r2SCAN meta-GGA predicts that amorphous Zn52Ga36In12 oxide (remark: a learned potential made the glass) has a total dielectric constant (electronic + ionic) of 13.2.